Calculations on hexagonal RaPt₂ [No. 191] with r²SCAN+rVV10 yield a unit cell volume of 79.71 Å³ and a number of formula units Z of 1. Calculations on monoclinic Ba₂BiTaO₆ [No. 12] with r2SCAN yield a unit cell volume (Z = 2) of 315.4 Å³.